DFT results

ZnLa10Si5 in No. 42
functional: r²SCAN
energy above hull: 9 meV/atom
cohesive energy: 4.61 eV/atom
states at Fermi level: 0.78 per eV per atom
unenhanced Sommerfeld coefficient: 29.4 mJ/(mol K²)
density: 5.81 g/cm³

RuCrZrV in No. 99
functional: PBEsol+DMFT
electronic heat capacity coefficient γ: 14.040 mJ/(mol K²)

Zn3MnZr2 in No. 166
functional: r²SCAN
energy above hull: 0.0 meV/atom
cohesive energy: 3.50 eV/atom
states at Fermi level: 0.83 per eV per atom
unenhanced Sommerfeld coefficient: 11.76 mJ/(mol K²)
density: 7.18 g/cm³

GaNi6Cr in No. 123
functional: r²SCAN
energy above hull: 9 meV/atom
cohesive energy: 4.41 eV/atom
states at Fermi level: 0.91 per eV per atom
unenhanced Sommerfeld coefficient: 17.12 mJ/(mol K²)
density: 8.97 g/cm³

Ga3Bi in P4mm
functional: r²SCAN
energy above hull: 165 meV/atom
cohesive energy: 2.55 eV/atom
states at Fermi level: 0.40 per eV per atom
unenhanced Sommerfeld coefficient: 3.76 mJ/(mol K²)
density: 7.67 g/cm³
formation energy with spin-orbit coupling: 0.161 eV/atom

IrRu2Ni2 in No. 11
functional: r²SCAN
energy above hull: 93 meV/atom
cohesive energy: 5.75 eV/atom
states at Fermi level: 1.20 per eV per atom
unenhanced Sommerfeld coefficient: 14.20 mJ/(mol K²)
density: 13.58 g/cm³
formation energy with spin-orbit coupling: 0.053 eV/atom

Bi4AgPd15 in No. 123
functional: r²SCAN
energy above hull: 6 meV/atom
cohesive energy: 3.88 eV/atom
states at Fermi level: 0.31 per eV per atom
unenhanced Sommerfeld coefficient: 14.4 mJ/(mol K²)
density: 12.49 g/cm³
formation energy with spin-orbit coupling: -0.159 eV/atom

Pt3Mg2As in No. 166
functional: r²SCAN
energy above hull: 131 meV/atom
cohesive energy: 4.54 eV/atom
states at Fermi level: 0.32 per eV per atom
unenhanced Sommerfeld coefficient: 4.56 mJ/(mol K²)
density: 11.71 g/cm³
formation energy with spin-orbit coupling: -0.623 eV/atom

BaSrMg4As4 in C2/m
functional: PBEsol
mean linear thermal expansion coefficient at 300 K: 13.19 10⁻⁶/K
mean Grüneisen parameter at 300 K: 1.296
heat capacity at constant pressure at 300 K: 238.0 J/(mol K)
entropy at 298.15 K: 336.3 J/(mol K)

Ti2CrIr2CuGa2 in P-4m2, +0.5% uniaxial strain along [100]
functional: PBEsol+DMFT
electronic heat capacity coefficient γ: 43.184 mJ/(mol K²)

Ti3TaZn in C2/m
functional: r²SCAN
energy above hull: 67 meV/atom
cohesive energy: 4.74 eV/atom
states at Fermi level: 0.87 per eV per atom
unenhanced Sommerfeld coefficient: 10.25 mJ/(mol K²)
density: 7.69 g/cm³
formation energy with spin-orbit coupling: -0.045 eV/atom

Co2LaB2 in No. 139
functional: PBEsol+DMFT
electronic heat capacity coefficient γ: 5.885 mJ/(mol K²)

KTl3C4O12 in No. 155
functional: r²SCAN
energy above hull: 88 meV/atom
cohesive energy: 4.83 eV/atom
states at Fermi level: 0.22 per eV per atom
unenhanced Sommerfeld coefficient: 10.4 mJ/(mol K²)
density: 5.32 g/cm³
formation energy with spin-orbit coupling: -1.225 eV/atom

Pt3Co in No. 221, +2% biaxial strain in the (110) plane
functional: PBEsol+DMFT
electronic heat capacity coefficient γ: 80.64 mJ/(mol K²)

In5PtPdSr in No. 44
functional: r²SCAN
energy above hull: 26 meV/atom
cohesive energy: 3.54 eV/atom
states at Fermi level: 0.28 per eV per atom
unenhanced Sommerfeld coefficient: 5.28 mJ/(mol K²)
density: 8.46 g/cm³
formation energy with spin-orbit coupling: -0.587 eV/atom

gamma-titanium aluminide (TiAl)
functional: PBEsol+DMFT
electronic heat capacity coefficient γ: 5.434 mJ/(mol K²)

Mo2Si in I4/mcm
functional: r2SCAN, harmonic
ratio of the lowest phonon gap's upper edge to its lower (1 if there is no gap) by r2SCAN: 1.22
zero-point energy by r2SCAN: 46.0 meV per atom
vibrational entropy at 298 K by r2SCAN: 75.3 J/(mol K)

chalcopyrite CdSiAs2 in I-42d
functional: r²SCAN
volume at 300 K: 24.11 Å³/atom
density at 300 K: 5.00 g/cm³
static bulk modulus: 68 GPa
bulk modulus at 0 K: 67 GPa
bulk modulus at 300 K: 66 GPa
heat capacity at constant pressure at 300 K: 91.2 J/(mol K)
expt.: density 5.12 g/cm³ (chalcopyrite, X-ray density, X-ray diffraction)

NpBiN in No. 129
functional: r²SCAN
cohesive energy: 4.90 eV/atom
states at Fermi level: 0.55 per eV per atom
unenhanced Sommerfeld coefficient: 3.90 mJ/(mol K²)
density: 11.6 g/cm³

CrB-type YSi in Cmcm, temperature: 300
functional: self-consistent phonons (a learned potential corrected by r2SCAN, on DFT's structure as the potential relaxed it when warm)
vibrational entropy at 300 K by SCPH in a potential corrected to r2SCAN: 56.0 J/(mol K)
temperature from which it is stable by SCPH in a potential corrected to r2SCAN: 0.0 K
anharmonicity σ, without zero-point motion, at 300 K by SCPH in a potential corrected to r2SCAN: 0.15

NbCu2Zn3 in P4/mmm
functional: r²SCAN
energy above hull: 42 meV/atom
cohesive energy: 3.22 eV/atom
states at Fermi level: 0.36 per eV per atom
unenhanced Sommerfeld coefficient: 5.04 mJ/(mol K²)
density: 8.49 g/cm³

PtCoSc3 in No. 2
functional: r²SCAN
energy above hull: 115 meV/atom
cohesive energy: 5.13 eV/atom
states at Fermi level: 0.64 per eV per atom
unenhanced Sommerfeld coefficient: 7.50 mJ/(mol K²)
density: 7.03 g/cm³
formation energy with spin-orbit coupling: -0.627 eV/atom

AlTiCu2 in No. 194
functional: r²SCAN
energy above hull: 57 meV/atom
cohesive energy: 4.30 eV/atom
states at Fermi level: 0.39 per eV per atom
unenhanced Sommerfeld coefficient: 3.72 mJ/(mol K²)
density: 6.05 g/cm³

Ga2Ta3N in No. 213
functional: r²SCAN
energy above hull: 52 meV/atom
cohesive energy: 6.34 eV/atom
states at Fermi level: 0.26 per eV per atom
unenhanced Sommerfeld coefficient: 3.66 mJ/(mol K²)
density: 13.6 g/cm³
formation energy with spin-orbit coupling: -0.620 eV/atom